Computed values

Task: estimate the r2SCAN result for antifluorite Mg2Ge in Fm-3m, No. 225.
Answer: conventional cell volume (12 atoms) 258.1 Å³

Task: estimate the PET-OMat-S (machine-learned potential) result for monoclinic Al3Ag3Ni in Cm, No. 8.
Answer: conventional cell volume 217.2 Å³ and number of atoms in the cell 14

Task: estimate the PBE0+SOC result for cubic IrNbSi in F-43m, No. 216.
Answer: conventional cell volume 204.9 Å³, number of atoms in the cell 12 and volume per atom 17.07 Å³

Q: What does PET-OMAD-S (machine-learned potential) give for tetragonal Al2GaPAs2 in I-4m2, No. 119?
A: The conventional cell volume (Z = 2) is 263.8 Å³ and the volume per atom is 21.98 Å³.

Task: estimate the PBEsol result for tetragonal PdLaGe2Si in I4mm, No. 107.
Answer: conventional cell volume 190.8 Å³ and number of formula units Z 2

Task: estimate the PBE result for hexagonal Zn3Pd2Na in P6/mmm, No. 191.
Answer: conventional cell volume (6 atoms) 106.7 Å³

Q: What does PBEsol give for hexagonal GaNiV4C2 in P-6m2, No. 187?
A: The conventional cell volume is 88.82 Å³ and the number of atoms in the cell is 8.

Q: What does r2SCAN give for rhombohedral Co3W in R-3m, No. 166?
A: The conventional cell volume (hexagonal axes) is 409.0 Å³ and the number of formula units Z is 9.

Task: estimate the r2SCAN result for Lu2Ta2O7 in Fd-3m.
Answer: conventional cell volume (Z = 8) 1045 Å³

Q: What does r²SCAN+U give for orthorhombic Ti2YO5 in Pmn21, No. 31?
A: The conventional cell volume is 204.5 Å³ and the number of atoms in the cell is 16.

Q: What does HSE06 give for tetragonal Zn2InZr in I-4m2, No. 119?
A: The conventional cell volume is 152.3 Å³ and the number of formula units Z is 2.

Q: What does PBE give for Nb4NiP in P4/mcc?
A: The conventional cell volume is 190.3 Å³ and the number of atoms in the cell is 12.

Q: What does PBEsol give for monoclinic CrLiS2 in C2/m, No. 12?
A: The conventional cell volume (Z = 2) is 119.3 Å³ and the volume per atom is 14.91 Å³.

Task: estimate the BEEF-vdW result for rhombohedral MoCdF6 in R-3, No. 148.
Answer: conventional cell volume (hexagonal axes, Z = 3) 380.8 Å³

Q: What does HSE06 give for tetragonal PtMo in P4/mmm, No. 123?
A: The conventional cell volume (Z = 1) is 29.87 Å³.

Task: estimate the r2SCAN result for L10 IrTa.
Answer: conventional cell volume 31.66 Å³ and number of formula units Z 1

Task: estimate the r2SCAN result for tetragonal Al8Au4BaSi in I4/mmm, No. 139.
Answer: conventional cell volume (Z = 4) 1081 Å³ and volume per atom 19.31 Å³

Task: estimate the r2SCAN result for rhombohedral Ga4CdSb4Se in R3m, No. 160.
Answer: conventional cell volume (hexagonal axes, 30 atoms) 865.8 Å³ and volume per atom 28.86 Å³

Task: estimate the r2SCAN result for monoclinic Bi2Sc6SbSe3 in C2/m, No. 12.
Answer: conventional cell volume 559.8 Å³ and number of atoms in the cell 24

Q: What does LDA give for KYS2 in R-3m?
A: The conventional cell volume (hexagonal axes, Z = 3) is 288.8 Å³.

Task: estimate the r2SCAN result for Co2V2O7 in P-1.
Answer: conventional cell volume 267.1 Å³ and number of atoms in the cell 22

Task: estimate the r2SCAN result for cubic AlAuTa6 in Pm-3, No. 200.
Answer: conventional cell volume (8 atoms) 140.0 Å³

Task: estimate the HSE06 result for monoclinic Ag3Pd3CaSr2Ba3 in C2, No. 5.
Answer: conventional cell volume (Z = 2) 753.7 Å³

Task: estimate the r²SCAN+rVV10 result for orthorhombic YGeNO2 in Imma, No. 74.
Answer: conventional cell volume (20 atoms) 215.3 Å³ and volume per atom 10.76 Å³